Calculations on substitutional Zn on the Al site neighboring substitutional Si on the Al site in alpha-alumina (R-3c, rhombohedral) with HSE yield a net magnetic moment of the defect with charge +2 of 2 Bohr magnetons, a net magnetic moment of the defect with charge +1 of 1 Bohr magnetons, a net magnetic moment of the defect with charge 0 of 0 Bohr magnetons and a net magnetic moment of the defect with charge -2 of 0 Bohr magnetons.
With HSE, we obtain for interstitial Li neighboring substitutional C on the O site in monoclinic hafnium oxide (P2_1/c, monoclinic) (remark: C_O–Li_i(+5) may not be converged) a net magnetic moment of the defect with charge +5 of 0 Bohr magnetons.
With HSE, we obtain for an O interstitial neighboring substitutional F on the O site in A-lanthanum oxide (remark: the host may rearrange around F_O–O_i(-3); another spin is within 0.1 eV) a net magnetic moment of the defect with charge -3 of 2 Bohr magnetons.
Calculations on substitutional Si on the As site neighboring substitutional Cu on the Ga site in zinc blende gallium arsenide with HSE (remark: Cu_Ga–Si_As can rearrange into a lower defect) yield a net magnetic moment of the defect with charge -1 of 0 Bohr magnetons, a net magnetic moment of the defect with charge -2 of 1 Bohr magnetons and a net magnetic moment of the defect with charge -3 of 0 Bohr magnetons.